Computed values

We ran r2SCAN meta-GGA on V$_4$Au$_2$CN (space group P$\bar{3}$m1) (remark: metallic, and in good metals electrons carry most of the heat) and found that its carrier thermal conductivity at 300 K according to the Wiedemann–Franz law is 25 W m⁻¹ K⁻¹, its B/G is 2.20, its longitudinal sound velocity is 5.44 km s⁻¹, its v$_t$ is 2.90 km s⁻¹, its average speed of sound is 3.24 km s⁻¹, its Debye temperature θ$_D$ is 417 K and its κ$_L$,min is 1.2 W m⁻¹ K⁻¹.
When D022 VNi$_3$ (at 300 K) is calculated with r2SCAN meta-GGA (remark: metallic, and in good metals electrons carry most of the heat; the lattice part leaves out scattering by electrons, so may be too high), the carrier thermal conductivity at 300 K according to the Wiedemann–Franz law is 54 W m⁻¹ K⁻¹, the phonon thermal conductivity along the a axis is 25 W m⁻¹ K⁻¹, the phonon thermal conductivity along b is 25 W m⁻¹ K⁻¹ and the LTC along the c-axis is 21 W m⁻¹ K⁻¹.
When ordered W$_{0.875}$Mo$_{0.125}$ (space group Im$\bar{3}$m) is calculated with r2SCAN meta-GGA (remark: metallic, and in good metals electrons carry most of the heat), the carrier thermal conductivity at 300 K according to the Wiedemann–Franz law is 140 W m⁻¹ K⁻¹, the B/G is 2.04, the longitudinal sound velocity is 5.36 km s⁻¹, the v$_t$ is 2.92 km s⁻¹, the average speed of sound is 3.26 km s⁻¹, the Debye temperature θ$_D$ is 386 K and the κ$_L$,min is 0.99 W m⁻¹ K⁻¹.
We ran r2SCAN meta-GGA on Y$_3$Ru$_2$Cu (space group P4/mmm) (remark: metallic, and in good metals electrons carry most of the heat) and found that its carrier thermal conductivity at 300 K according to the Wiedemann–Franz law is 57 W m⁻¹ K⁻¹, its B/G is 2.31, its longitudinal sound velocity is 4.55 km s⁻¹, its v$_t$ is 2.38 km s⁻¹, its average speed of sound is 2.66 km s⁻¹, its Debye temperature θ$_D$ is 292 K and its κ$_L$,min is 0.70 W m⁻¹ K⁻¹.
We ran r2SCAN meta-GGA on Nb$_2$PtAu (space group P4/mmm) (remark: metallic, and in good metals electrons carry most of the heat) and found that its carrier thermal conductivity at 300 K according to the Wiedemann–Franz law is 50 W m⁻¹ K⁻¹, its B/G is 2.39, its longitudinal sound velocity is 4.87 km s⁻¹, its v$_t$ is 2.52 km s⁻¹, its average speed of sound is 2.82 km s⁻¹, its Debye temperature θ$_D$ is 329 K and its κ$_L$,min is 0.84 W m⁻¹ K⁻¹.
When Tb$_3$Cu$_4$Si$_4$ (space group Immm) is calculated with r2SCAN meta-GGA (remark: metallic, and in good metals electrons carry most of the heat), the carrier thermal conductivity at 300 K according to the Wiedemann–Franz law is 35 W m⁻¹ K⁻¹, the B/G is 1.41, the longitudinal sound velocity is 5.43 km s⁻¹, the v$_t$ is 3.28 km s⁻¹, the average speed of sound is 3.62 km s⁻¹, the Debye temperature θ$_D$ is 421 K and the κ$_L$,min is 1.0 W m⁻¹ K⁻¹.
We ran r2SCAN meta-GGA on L12 MnPt3 (space group Pm-3m) (at 300 K) (remark: metallic, and in good metals electrons carry most of the heat; the lattice part leaves out scattering by electrons, so may be too high) and found that its electronic thermal conductivity at 300 K from the Wiedemann–Franz law (PBEsol) is 95 W m⁻¹ K⁻¹, its κ$_L$ is 7.0 W m⁻¹ K⁻¹, its isotopically pure lattice thermal conductivity is 7.0 W m⁻¹ K⁻¹, its κ$_L$ at 100 nm grain size is 4.9 W m⁻¹ K⁻¹, its phononic thermal diffusivity is 2.6 mm²/s, its constant-volume volumetric heat capacity ρc_v is 2.66 MJ/(m³ K) and its anharmonic linewidth/frequency (heat-capacity-weighted, %) is 1.4.
We ran r2SCAN meta-GGA on ScRh$_3$ (space group Pm$\bar{3}$m) (remark: metallic, and in good metals electrons carry most of the heat) and found that its carrier thermal conductivity at 300 K according to the Wiedemann–Franz law is 52 W m⁻¹ K⁻¹, its B/G is 2.23, its longitudinal sound velocity is 5.74 km s⁻¹, its v$_t$ is 3.04 km s⁻¹, its average speed of sound is 3.40 km s⁻¹, its Debye temperature θ$_D$ is 412 K and its κ$_L$,min is 1.1 W m⁻¹ K⁻¹.